Bi2 In1 Ni1 O6 (Pc, No. 7)
functional: r2SCAN+U
elastic shear modulus: 59.0 GPa
elastic modulus (E): 154 GPa
Poisson's ratio: 0.31
mass density: 8.92 g/cm3
bulk modulus (K): 135 GPa
universal anisotropy factor A_U: 0.12

Al1 Cr4 Nb5 (P4/mmm, No. 123)
functional: r2SCAN meta-GGA
elastic shear modulus: 53.0 GPa
elastic modulus (E): 145 GPa
Poisson's ratio: 0.37
mass density: 7.61 g/cm3
bulk modulus (K): 178 GPa
universal anisotropy factor A_U: 0.61

Ge2 Te3 (Cc, No. 9)
functional: r2SCAN+rVV10
elastic shear modulus: 12 GPa
elastic modulus (E): 29 GPa

Ni2 Y4 Zn3 (P2/m, No. 10)
functional: r2SCAN meta-GGA
elastic shear modulus: 30.2 GPa
elastic modulus (E): 78.9 GPa
Poisson's ratio: 0.30
mass density: 6.01 g/cm3
bulk modulus (K): 67.1 GPa
universal anisotropy factor A_U: 0.34

B2 Hf1 V1 (Amm2, No. 38)
functional: r2SCAN meta-GGA
elastic shear modulus: 183 GPa
elastic modulus (E): 428 GPa
Poisson's ratio: 0.17
mass density: 9.48 g/cm3
bulk modulus (K): 218 GPa
universal anisotropy factor A_U: 0.20

Mg2 N2 Zn1 (I4/mmm, No. 139)
functional: DFT (PBEsol)
elastic shear modulus: 29 GPa
elastic modulus (E): 79 GPa

La1 Pt1 Rh2 (R3̄m, No. 166)
functional: r2SCAN meta-GGA
elastic shear modulus: 59.3 GPa
elastic modulus (E): 159 GPa
Poisson's ratio: 0.34
mass density: 12.1 g/cm3
bulk modulus (K): 165 GPa
universal anisotropy factor A_U: 0.53

Ba2 Cr1 Pa1 S6 (P2₁/c, No. 14)
functional: r2SCAN meta-GGA
elastic shear modulus: 31.4 GPa
elastic modulus (E): 82.2 GPa
Poisson's ratio: 0.31
mass density: 5.07 g/cm3
bulk modulus (K): 71.7 GPa
universal anisotropy factor A_U: 0.22